First-principles data

Q: What does r2SCAN+rVV10 give for MoTe2 (space group No. 157)?
A: The net spin moment is 0.0 μB per atom.

Q: What does DFT-PBE give for Na2LiNbO4 (space group No. 187)?
A: The E_f is -1.9 eV per atom.

Q: What does PBEsol+DMFT at 600 K with a fixed double counting, paramagnetic give for CaNiGeH (space group No. 129) (double counting: fixed, kelvin: 600)?
A: The paramagnetic DMFT band gap is 0.0 eV, the DMFT mass enhancement is 1.2, the electronic specific heat coefficient γ per formula unit from dynamical mean-field theory is 3.3 mJ/(mol K²), the largest long-time local moment (z component, paramagnetic DMFT) is 0.1 μB and the maximum DMFT instantaneous local moment √⟨m_z²⟩ is 0.99 μB.

Task: estimate the DFT (r2SCAN) result for Rb2O3(ClO4) (space group Pmn21) (remark: the magnetic order is undecided).
Answer: largest local moment 0.29 μB, μ0M 0.06 T and energy of the lowest non-ferromagnetic order relative to the ferromagnetic state 0.0 meV per magnetic atom